Simulation summary

A neutral Al monovacancy in ordered In0.875Al0.125 (Fm-3m) (Al-rich environment, 32 atoms per supercell) was studied in WC (remark: doubtful: it includes the strain energy of another functional's geometry), where its formation energy equals -0.25 eV. Within r2SCAN+rVV10, C18H14BrNO2S (P-1) is found to have a field gradient Vzz (N) of -7.28 ×10²¹ V/m², a field gradient's asymmetry (N) of 0.63, a quadrupole coupling size (N) of 3.60 MHz, a highest NQR line (N) of 3.27 MHz, a field gradient Vzz (S) of 19.6 ×10²¹ V/m² and a field gradient's asymmetry (S) of 0.44. Interstitial Ba in Ba3Hf2O7 (I4/mmm) (at the chemical potential limit most favorable to the defect) was studied in r2SCAN with HSE06 band edges, where its formation energy with Fermi level at valence band top (charge 0) equals 6.32 eV. Within HSE06 hybrid DFT, YBiO4 (P2/c) is found to have a computed band gap of 2.16 eV.